Q: What does r2SCAN+U give for V3MoO6 (Pna21)?
A: The E(lowest non-altermagnetic order) − E(lowest altermagnetic order) is -13.4 meV per magnetic atom.